compound & symmetry & theory & D_calc [g cm⁻³] & formation energy ΔEcp relative to the most competing phases [meV per atom] & E_coh [eV/atom] \\
\hline
Sr2MgP2 & Cmc21 & r²SCAN+rVV10 & 3.26 & -26 & 3.80 \\